Ra2PuSnO6 (space group No. 225) was studied in r2SCAN+U, where its formation energy relative to the convex hull equals 0.0 meV/atom and its volumetric mass density equals 9.43 g cm⁻³.

Within r2SCAN, Rb2Y4Cu4S9 (space group No. 12) is found to have a formation energy relative to the convex hull of 1 meV/atom, an E_coh of 4.82 eV/atom and a volumetric mass density of 4.30 g cm⁻³.

Within r2SCAN+rVV10, C5H12CuN2O4 (space group P-1) is found to have a formation energy relative to the convex hull of 359 meV/atom, an E_coh of 4.10 eV/atom and a volumetric mass density of 1.92 g cm⁻³.

ScCrTeO6 (space group No. 163) was studied in r2SCAN+U, where its formation energy relative to the convex hull equals 21 meV/atom, its volumetric mass density equals 5.28 g cm⁻³ and its spin-orbit-corrected formation energy per atom equals -2.321 eV/atom.